Calculated properties

AgCr2O8Sc (100) [I-4m2, No. 119], outermost layer O, subsurface O and AgScCr2O4, from the bulk band edges by r2SCAN → surface electron affinity 5.78 eV
a-(SiO2)0.551(SrO)0.368(Al2O3)0.081 by r²SCAN+rVV10 (remark: a learned potential made the glass) → density 3.28 g/cm³
CrF4Sr [I4/mcm, No. 140] by r²SCAN+U → mean Bader basin volume (Sr) 16.0 Å³, mean Bader basin volume (Cr) 12.3 Å³, mean Bader basin volume (F) 14.8 Å³
CaSc2 [P4/nmm, No. 129] by r2SCAN → unscreened plasma energy of free electrons 1.82 eV, least unscreened plasma energy over polarisations 1.28 eV, lowest plasmon 11.15 eV, plasmonic quality −ε1/ε2 at 633 nm 0.66, sunlight absorbed by an opaque piece 41 %, daylight through a 10 nm film 44 %